{"formula": "Ag3Co2F7", "sg": "P1", "case": "start: HSE06", "xc": "DFT (HSE06)", "energy gap Eg of the HSE06 starting point for one-shot GW [eV]": 2.54}